When monoclinic Os4Al13 (C2/m, monoclinic) is calculated with r²SCAN, the unscreened plasma energy of free electrons is 3.13 eV, the least unscreened plasma energy over polarisations is 1.81 eV, the lowest plasmon is 20.09 eV, the sunlight absorbed by an opaque piece is 58 %, the daylight through a 10 nm film is 37 % and the width of hyperbolic range is 0.21 eV.

We ran r²SCAN on SrZnIrO5 (C2/c) and found that its sizes of spin moments (with spin-orbit coupling, Ir) is 0.96 μB.

When a Hf dopant on an Al site next to a N interstitial (Hf_{Al}–N_{i}) in wurtzite aluminium nitride (P6_3mc, hexagonal) is calculated with HSE06 (remark: shallow levels aren't counted), the highest stable charge is 2 e and the lowest stable charge is -2 e.

When YCrC2 (P63/mmc) is calculated with r²SCAN, the mean Bader basin volume (Y) is 13.6 Å³, the mean Bader basin volume (Cr) is 10.4 Å³ and the mean Bader basin volume (C) is 12.0 Å³.

We ran r2SCAN+U on CrSb(PO4)2 (P21/m) and found that its largest spin moment within a sphere is 2.41 μB.

We ran r2SCAN+U on rhombohedral AgCu2NiCl6 (R-3, rhombohedral) and found that its net moment is 0.1 μB per atom.

We ran r2SCAN+rVV10 on monoclinic AgSe2Cl (P2_1/c, monoclinic) and found that its electron mass (at 22° from [101]) is 0.69 m_e, its electron mass (at 4° from [10−1]) is 1.0 m_e and its electron mass (along b) is 1.5 m_e.

We ran r2SCAN+U on SrNi2TeO6 (R3) (at 300 K) and found that its cubic forces at classical thermal displacements percent of harmonic is 15, its four phonon percent of heat carrying phonons scattering is 6 and its tunnelling percent of conductivity is 5.

We ran r2SCAN on a learned potential's paths on vacancy-mediated O self-diffusion in pyrochlore gadolinium titanate (ion charge: -2, path: the easiest) and found that its migration barrier is 0.47 eV.

We ran r2SCAN+U on monoclinic nickel tungsten oxide (P2_1/c, monoclinic) and found that its energy above hull is 88 meV/atom and its density is 7.77 g/cm³.

We ran r2SCAN+rVV10 on tetragonal ScNbOSe3 (P4_2/mmc, tetragonal) and found that its theoretical band gap is 0.0 eV.

When a N dopant on a S site (N_{S}) in tetragonal MgHgZn2S4 (I-42m, tetragonal) (in the growth that favours it most) is calculated with r2SCAN with HSE06 band edges (remark: further charges may be stable), the formation energy with Fermi level in mid gap is 3.46 eV.

We ran LC-ωPBE on rhombohedral Sr2ScBiO6 (R-3, rhombohedral) and found that its theoretical band gap is 9.7 eV.

When rhombohedral Cr9Ru4 (R-3m, rhombohedral) is calculated with r²SCAN, the net moment is 0.0 μB per atom.

We ran r2SCAN+rVV10 on monoclinic BaSrCa2Cl8 (P2/m, monoclinic) and found that its field gradient Vzz (Ba) is 4.43 ×10²¹ V/m², its field gradient's asymmetry (Ba) is 0.33, its quadrupole coupling size (Ba) is 25.3 MHz, its highest NQR line (Ba) is 12.9 MHz, its field gradient Vzz (Sr) is 2.70 ×10²¹ V/m² and its field gradient's asymmetry (Sr) is 0.46.

We ran r2SCAN+rVV10 on Ba3ScRuAsO4 (P4/nmm) and found that its energy of formation is -2.5 eV per atom.

We ran BLYP on titanium tin carbide MAX phase and found that its energy of formation is -0.6 eV per atom.

We ran GGA-PBEsol on orthorhombic Cs2PtP2 (Cmcm, orthorhombic) and found that its mean electron mass is 0.61 electron masses.

We ran r²SCAN on monoclinic Ag3RhF6 (P2_1/c, monoclinic) and found that its energy above hull is 0.0 meV/atom, its cohesive energy is 3.40 eV/atom and its density is 6.38 g/cm³.

When electrons as charge carriers in β-gallium sesquioxide (C2/m, monoclinic) is calculated with HSE06 with spin–orbit coupling, the Seebeck coefficient at 900 K (doping 1e+18 per cm³) is -471 μV/K, the Seebeck coefficient at 900 K (doping 1e+19 per cm³) is -276 μV/K and the Seebeck coefficient at 900 K (doping 1e+20 per cm³) is -109 μV/K.

When orthorhombic Hf3Si (Cmcm, orthorhombic) is calculated with r²SCAN, the energy of formation is -0.3 eV per atom.

We ran r²SCAN on tetragonal Sr3CoON2 (P4/mmm, tetragonal) (at 600 K) and found that its median free path (heat carriers) is 11 nm, its median speed (heat carriers) is 2.8 km/s and its median lifetime (heat carriers) is 3.5 ps.

We ran HSE06 on tetragonal Ag2MgAsS4 (I-4, tetragonal) and found that its sizes of the largest moments within atomic spheres (S) is 0.14 μB.

When rhombohedral BaSrPdCu (R3m, rhombohedral) is calculated with r2SCAN+rVV10, the unscreened plasma energy of free electrons is 3.58 eV, the least unscreened plasma energy over polarisations is 3.23 eV, the lowest plasmon is 6.35 eV, the plasmonic quality −ε1/ε2 at 633 nm is 0.20, the sunlight absorbed by an opaque piece is 48 % and the daylight through a 10 nm film is 47 %.

When the monoclinic dilithium peroxide (001) surface (C2/m, monoclinic) (top layer Li, then O) is calculated with r²SCAN, the outer atoms move out from slab middle (Li) is -0.06 Å.

We ran r2SCAN+rVV10 and r2SCAN on BaAu2SiSe3S (P1) and found that its strongest Raman line is 253 cm-1, its strongest Raman line percent of area is 29, its strongest Raman line efficiency is 1700 ×10⁻⁹ per cm per sr, its total Raman efficiency is 6000 ×10⁻⁹ per cm per sr and its mean electronic permittivity is 6.60.

When F-43m InSb(110) on P-4m2 AlGaAs2(112) [zincblende (110)] is calculated with r2SCAN+rVV10, the work of separation is 0.644 J/m², the shortest distance across is 2.64 Å and the interface dipole is -0.290 eV.

We ran r²SCAN on tetragonal CaGa4 (I4/mmm, tetragonal) and found that its resistivity times mean free path along worst axis is 51.1 ×10⁻¹⁶ Ω m².

When tetragonal LaCuP2 (P4/nmm, tetragonal) is calculated with r²SCAN, the absorption of a small sphere in water (400 to 700 nm) is 13 μm²/μm³ and the absorption of a small sphere in water (700 to 1350 nm) is 8.5 μm²/μm³.

When trigonal NaCaLaBr6 (P3, trigonal) is calculated with MS2 (remark: doubtful: it includes the strain energy of another functional's geometry), the energy of formation is -2.1 eV per atom.

When trigonal Ti3SiCN (P-3m1, trigonal) is calculated with r²SCAN, the interband ε2 (3 eV) is 13 and the interband ε2 (5 eV) is 9.4.

We ran r2SCAN+U+rVV10 on triclinic C7H13FeNO9 (P-1, triclinic) and found that its elastic constant (C45) is 4.7 GPa, its elastic constant (C46) is 9.4 GPa and its elastic constant (C56) is 1.5 GPa.